DFT results

formula	symmetry	case	functional	remark	result
ordered Ba<sub>1.5</sub>Sr<sub>0.5</sub>ZnWO<sub>6</sub>	R3m	interstitial H atom (H<sub>i</sub>)	r²SCAN with HSE06 band edges	further charges may be stable	number of unpaired electrons per defect of charge +1 0.00; number of unpaired electrons per defect of charge 0 1
fluorite cerium(IV) oxide	-	O vacancy (V<sub>O</sub>)	r²SCAN with HSE06 band edges	further charges may be stable	number of unpaired electrons per defect of charge +2 0.00; number of unpaired electrons per defect of charge +1 1
CsH<sub>3</sub>Mg	R-3m	H self-interstitial (H<sub>i</sub>)	r²SCAN with HSE06 band edges	-	number of unpaired electrons per defect of charge +1 0.00; number of unpaired electrons per defect of charge 0 1; number of unpaired electrons per defect of charge -1 0.00
Al2(CN2)3	R-3c	Al on N's site	r²SCAN with HSE06 band edges	further charges may be stable	number of unpaired electrons per defect of charge +4 0.00; number of unpaired electrons per defect of charge +3 1; number of unpaired electrons per defect of charge +2 0.00; number of unpaired electrons per defect of charge +1 1; number of unpaired electrons per defect of charge 0 0.00
As<sub>6</sub>O<sub>24</sub>SrZr<sub>4</sub>	R-3	Si-on-As substitution (Si<sub>As</sub>)	r²SCAN with HSE06 band edges	further charges may be stable	number of unpaired electrons per defect of charge 0 1; number of unpaired electrons per defect of charge -1 0.00
inverse spinel magnesium orthostannate	Imma	Mg-on-Sn antisite (Mg<sub>Sn</sub>)	r²SCAN with HSE06 band edges	further charges may be stable	number of unpaired electrons per defect of charge -1 1; number of unpaired electrons per defect of charge -2 0.00
SmCsSiS4	P2_12_12_1	point defect V(Cs)	r²SCAN+rVV10 with HSE06 band edges	further charges may be stable	number of unpaired electrons per defect of charge 0 1; number of unpaired electrons per defect of charge -1 0.00
15R-carborundum	R3m	Al-on-C substitution (Al<sub>C</sub>), Wyckoff site 3a, x = 0, y = 0, z = 0.05	r²SCAN with HSE06 band edges	-	number of unpaired electrons per defect of charge +2 3; number of unpaired electrons per defect of charge +1 2
O<sub>10</sub>Si<sub>3</sub>SrY<sub>2</sub>	P-1	Sr vacancy (V<sub>Sr</sub>)	r²SCAN with HSE06 band edges	-	number of unpaired electrons per defect of charge +2 0.00; number of unpaired electrons per defect of charge +1 1; number of unpaired electrons per defect of charge 0 0.00; number of unpaired electrons per defect of charge -1 1; number of unpaired electrons per defect of charge -2 0.00
O<sub>12</sub>WY<sub>6</sub>	R-3	Y vacancy (V<sub>Y</sub>)	r²SCAN with HSE06 band edges	-	number of unpaired electrons per defect of charge +3 0.00; number of unpaired electrons per defect of charge +1 0.00; number of unpaired electrons per defect of charge -2 1; number of unpaired electrons per defect of charge -3 0.00
SrLaMgTaO6	Pc	La vacancy	r²SCAN with HSE06 band edges	-	number of unpaired electrons per defect of charge +3 0.00; number of unpaired electrons per defect of charge +2 1; number of unpaired electrons per defect of charge +1 0.00; number of unpaired electrons per defect of charge -2 1; number of unpaired electrons per defect of charge -3 0.00
Ba<sub>3</sub>N<sub>8</sub>O<sub>6</sub>P<sub>6</sub>	P-3	Si-on-N substitution (Si<sub>N</sub>), at (x, y, z) = (0.02, 0.33, 0.4), Wyckoff 6g	r²SCAN with HSE06 band edges	-	number of unpaired electrons per defect of charge +3 0.00; number of unpaired electrons per defect of charge +2 1; number of unpaired electrons per defect of charge +1 0.00; number of unpaired electrons per defect of charge 0 1; number of unpaired electrons per defect of charge -1 0.00